Calculated properties

monoclinic zinc cadmium tin oxide (ZnCdSn3O8) (#8), under uniaxial strain of +1% in the [010] direction | r2SCAN (remark: without LO-TO splitting) | highest zone-center phonon 669 cm-1
triclinic lanthanum titanium oxide (La2Ti3O9) (#2) | r2SCAN (remark: without LO-TO splitting) | highest zone-center phonon 840 cm-1
stannite-type InMn2CuSe4, biaxially strained by -2.25% in the (001) plane, cell otherwise fixed | PBEsol (remark: without LO-TO splitting) | highest zone-center phonon 257 cm-1
tetragonal lanthanum bismuth oxide (La2BiO2) (#139), biaxially strained by +1.6% in the (001) plane | PBEsol (remark: without LO-TO splitting) | highest zone-center phonon 415 cm-1
triclinic barium samarium molybdenum oxide (Ba2SmMoO6) (#2) | r²SCAN+U (remark: without LO-TO splitting) | highest zone-center phonon 788 cm-1
monoclinic lithium silver ruthenium oxide (LiAg3Ru2O6) (#12) | PBEsol+U (remark: without LO-TO splitting) | highest zone-center phonon 655 cm-1
tetragonal strontium platinum cobalt silicide (Sr2PtCoSi2) (#115) | optB88-vdW (remark: doubtful: it relaxed to a cell whose proportions differ from the given one's by over 8%; without LO-TO splitting) | highest zone-center phonon 353 cm-1
defect chalcopyrite Ga2HgSe4 | r²SCAN+rVV10 (remark: without LO-TO splitting) | highest zone-center phonon 261 cm-1